With r2SCAN with HSE06 band edges, we obtain for Cd$_\text{Ag}$ in AgNO$_{3}$ (space group R3c) (remark: further charges may be stable) a no. of unpaired e⁻ (charge +1) of 0.00 and a no. of unpaired e⁻ (charge 0) of 1.

With r2SCAN with HSE06 band edges, we obtain for Sn on As's site in Ta4Co5As5 (space group I-4) (site 8g at 0.09 0.21 0.75) (remark: further charges may be stable) a no. of unpaired e⁻ (charge 0) of 1 and a no. of unpaired e⁻ (charge -1) of 0.00.

Calculations on Al$_\text{Zn}$ in kesterite ZnAg$_{2}$GeS$_{4}$ (space group I$\bar{4}$) with r2SCAN with HSE06 band edges (remark: further charges may be stable) yield a no. of unpaired e⁻ (charge +1) of 0.00 and a no. of unpaired e⁻ (charge 0) of 1.

Calculations on Mn$_\text{Sn}$ in SnCd$_{2}$SiP$_{4}$ (space group I$\bar{4}$) with r2SCAN with HSE06 band edges (remark: further charges may be stable) yield a no. of unpaired e⁻ (charge +1) of 2, a no. of unpaired e⁻ (charge 0) of 3, a no. of unpaired e⁻ (charge -1) of 4 and a no. of unpaired e⁻ (charge -2) of 5.

Calculations on V$_\text{Ba}$ in BaZnCO$_{3}$F$_{2}$ (space group P6$_{3}$/m) with r2SCAN with HSE06 band edges yield a no. of unpaired e⁻ (charge -1) of 1 and a no. of unpaired e⁻ (charge -2) of 0.00.

With r2SCAN with HSE06 band edges, we obtain for O$_\text{Cl}$ in MoDyO$_{4}$Cl (space group C2/m) a no. of unpaired e⁻ (charge +1) of 0.00, a no. of unpaired e⁻ (charge 0) of 1 and a no. of unpaired e⁻ (charge -1) of 0.00.

Calculations on W$_\text{i}$ in WO$_{2}$Cl$_{2}$ (space group Pmc2$_{1}$) with r2SCAN+rVV10 with HSE06 band edges yield a no. of unpaired e⁻ (charge +5) of 1, a no. of unpaired e⁻ (charge +4) of 2 and a no. of unpaired e⁻ (charge +3) of 1.

Calculations on Ti vacancy in TiS3 (space group P21/m) with r2SCAN+rVV10 with HSE06 band edges yield a no. of unpaired e⁻ (charge -1) of 1 and a no. of unpaired e⁻ (charge -2) of 0.00.

Calculations on V$_\text{Rb}$ in RbBS$_{3}$ (space group P2$_{1}$/c) with r2SCAN with HSE06 band edges (remark: further charges may be stable) yield a no. of unpaired e⁻ (charge 0) of 1 and a no. of unpaired e⁻ (charge -1) of 0.00.

Calculations on O vacancy in AgMoO2(PO4) (space group P21/c) (site 4e at 0.04 0.16 0.76) with r2SCAN with HSE06 band edges yield a no. of unpaired e⁻ (charge +2) of 0.00, a no. of unpaired e⁻ (charge +1) of 1 and a no. of unpaired e⁻ (charge 0) of 0.00.

With r2SCAN with HSE06 band edges, we obtain for O vacancy in BaAl2(P2O7)2 (space group P-1) (site 2i at 0.07 0.68 0.26) a no. of unpaired e⁻ (charge +2) of 0.00, a no. of unpaired e⁻ (charge +1) of 1, a no. of unpaired e⁻ (charge 0) of 0.00, a no. of unpaired e⁻ (charge -1) of 1 and a no. of unpaired e⁻ (charge -2) of 0.00.

With r2SCAN with HSE06 band edges, we obtain for Ru vacancy in RuP3 (space group P-1) (site 2i at 0.27 0.07 0.63) (remark: further charges may be stable) a no. of unpaired e⁻ (charge +1) of 1, a no. of unpaired e⁻ (charge -1) of 1 and a no. of unpaired e⁻ (charge -2) of 0.00.

With r2SCAN with HSE06 band edges, we obtain for Si$_\text{Ga}$ in rhombohedral perovskite GaLaO$_{3}$ (remark: further charges may be stable) a no. of unpaired e⁻ (charge +1) of 0.00 and a no. of unpaired e⁻ (charge 0) of 1.

With r2SCAN+rVV10 with HSE06 band edges, we obtain for Co on Sn's site in SnTe (space group Pnma) a no. of unpaired e⁻ (charge 0) of 3 and a no. of unpaired e⁻ (charge -1) of 2.

Calculations on Nb on U's site in UO3 (space group Pm-3m) with r2SCAN with HSE06 band edges (remark: further charges may be stable; The perfect crystal gains by a distortion that a defect or a carrier set off in another calculation, so it is probably unstable at 0 K, and these numbers are for the undistorted form) yield a no. of unpaired e⁻ (charge +2) of 1 and a no. of unpaired e⁻ (charge -1) of 0.00.

Calculations on Cr$_\text{Ti}$ in lead titanium oxide Pb$_{2}$Ti$_{3}$O$_{8}$ (space group C2/m) (site 4h at 0 0.26 0.5) with r2SCAN+rVV10 with HSE06 band edges yield a no. of unpaired e⁻ (charge +2) of 0.00, a no. of unpaired e⁻ (charge +1) of 1, a no. of unpaired e⁻ (charge 0) of 2 and a no. of unpaired e⁻ (charge -1) of 3.

With r2SCAN+rVV10 with HSE06 band edges, we obtain for Te$_\text{i}$ in magnesium cadmium telluride MgCd$_{4}$Te$_{5}$ (space group I$\bar{4}$m2) a no. of unpaired e⁻ (charge +2) of 0.00, a no. of unpaired e⁻ (charge +1) of 1 and a no. of unpaired e⁻ (charge 0) of 0.00.

With r2SCAN with HSE06 band edges, we obtain for O$_\text{i}$ in LiCl·H$_{2}$O (space group Cmcm) a no. of unpaired e⁻ (charge +2) of 0.00, a no. of unpaired e⁻ (charge +1) of 1, a no. of unpaired e⁻ (charge 0) of 0.00 and a no. of unpaired e⁻ (charge -2) of 0.00.

With r2SCAN+rVV10 with HSE06 band edges, we obtain for Sn$_\text{Se}$ in 2H-WSe$_{2}$ a no. of unpaired e⁻ (charge +1) of 1, a no. of unpaired e⁻ (charge -1) of 1 and a no. of unpaired e⁻ (charge -2) of 0.00.

With r2SCAN+rVV10 with HSE06 band edges, we obtain for N$_\text{S}$ in magnesium cadmium sulfide MgCd$_{3}$S$_{4}$ (space group P$\bar{4}$3m) a no. of unpaired e⁻ (charge +2) of 1, a no. of unpaired e⁻ (charge 0) of 1 and a no. of unpaired e⁻ (charge -1) of 0.00.

With r2SCAN with HSE06 band edges, we obtain for H$_\text{i}$ in tantalum vanadium oxide TaVO$_{5}$ (space group P2$_{1}$/c) (remark: further charges may be stable) a no. of unpaired e⁻ (charge +1) of 0.00 and a no. of unpaired e⁻ (charge 0) of 1.

With r2SCAN with HSE06 band edges, we obtain for Ti$_\text{i}$ in titanium tin oxide Ti$_{2}$SnO$_{6}$ (space group P$\bar{3}$1m) (remark: further charges may be stable) a no. of unpaired e⁻ (charge +4) of 0.00 and a no. of unpaired e⁻ (charge +3) of 1.

Calculations on V$_\text{F}$ in WOF$_{4}$ (space group I4) with r2SCAN+rVV10 with HSE06 band edges yield a no. of unpaired e⁻ (charge +1) of 0.00 and a no. of unpaired e⁻ (charge 0) of 1.

Calculations on Hf$_\text{Ca}$ in calcium hafnium sulfide CaHfS$_{3}$ (space group Pnma) with r2SCAN with HSE06 band edges yield a no. of unpaired e⁻ (charge +2) of 0.00, a no. of unpaired e⁻ (charge +1) of 1 and a no. of unpaired e⁻ (charge 0) of 0.00.

Calculations on V$_\text{Co}$ in bismuth cobalt selenide BiCoSe (space group P2$_{1}$3) with r2SCAN with HSE06 band edges (remark: further charges may be stable) yield a no. of unpaired e⁻ (charge -1) of 2.

Calculations on S$_\text{O}$ in tin oxide Sn$_{2}$O$_{3}$ (space group R$\bar{3}$) with r2SCAN+rVV10 with HSE06 band edges yield a no. of unpaired e⁻ (charge +1) of 1, a no. of unpaired e⁻ (charge 0) of 0.00 and a no. of unpaired e⁻ (charge -2) of 0.00.

With r2SCAN with HSE06 band edges, we obtain for O vacancy in Y3ScO6 (space group Ia-3) a no. of unpaired e⁻ (charge +2) of 0.00, a no. of unpaired e⁻ (charge +1) of 1, a no. of unpaired e⁻ (charge 0) of 0.00, a no. of unpaired e⁻ (charge -1) of 1 and a no. of unpaired e⁻ (charge -2) of 0.00.

With r2SCAN with HSE06 band edges, we obtain for Ba$_\text{Ca}$ in Ba$_{2}$CaB$_{2}$O$_{6}$ (space group C2/m) a no. of unpaired e⁻ (charge 0) of 0.00 and a no. of unpaired e⁻ (charge -1) of 1.

With r2SCAN with HSE06 band edges, we obtain for N$_\text{Si}$ in chalcopyrite BeSiN$_{2}$ a no. of unpaired e⁻ (charge +1) of 0.00, a no. of unpaired e⁻ (charge 0) of 1 and a no. of unpaired e⁻ (charge -1) of 0.00.

Calculations on V$_\text{O}$ in Ti$_{3}$WP$_{6}$O$_{24}$ (space group R3) (site 9b at 0.02 0.82 0.05) with r2SCAN with HSE06 band edges (remark: further charges may be stable) yield a no. of unpaired e⁻ (charge +2) of 0.00, a no. of unpaired e⁻ (charge +1) of 1 and a no. of unpaired e⁻ (charge 0) of 0.00.

With r2SCAN with HSE06 band edges, we obtain for V$_\text{Sr}$ in BiSrO$_{2}$Br (space group Cmcm) a no. of unpaired e⁻ (charge -1) of 1 and a no. of unpaired e⁻ (charge -2) of 0.00.

Calculations on As$_\text{Si}$ in SiSe$_{2}$ (space group I4/mcm) with r2SCAN+rVV10 with HSE06 band edges yield a no. of unpaired e⁻ (charge +1) of 0.00, a no. of unpaired e⁻ (charge 0) of 1 and a no. of unpaired e⁻ (charge -1) of 0.00.